When Sc at the Hf position neighboring Lu at the Hf position (ScHf–LuHf) in monoclinic hafnium dioxide is calculated with r²SCAN, the metastable (2−/−) thermodynamic transition level above the valence band edge is 0.29 eV.